Simulation summary

r2SCAN+rVV10 gives CuTi2Te4 in Fd-3m a hull distance of 41 meV/atom, a cohesive energy Ec of 4.10 eV per atom, an electronic DOS g(EF) of 0.50 per eV per atom, a γ_bare of 8.19 mJ/(mol K²), a theoretical density of 6.16 g/cm³ and an E_form (SOC) of -0.664 eV per atom.
r²SCAN gives Sr2Pd2Sn in C2/c a hull distance of 26 meV/atom, a cohesive energy Ec of 3.77 eV per atom, an electronic DOS g(EF) of 0.64 per eV per atom, a γ_bare of 7.55 mJ/(mol K²), a theoretical density of 6.59 g/cm³ and an E_form (SOC) of -0.758 eV per atom.